Computed values

[r²SCAN] yttrium nickel iridium arsenide (Y2Ni4IrAs3) [P-4m2]: volume = 15.7 Å³/atom
[GGA-PBEsol] hafnium cobalt tin antimonide (Hf8Co4Sn3Sb) [Cm]: volume = 18.9 Å³/atom